Computed values

Task: estimate the r²SCAN result for cubic F2Sr in Fm-3m.
Answer: specific heat c at T = 300 K 0.555 J/(g K)

Task: estimate the r2SCAN+rVV10 result for SeTe3Zn4 in P-43m.
Answer: specific heat c at T = 300 K 0.267 J/(g K)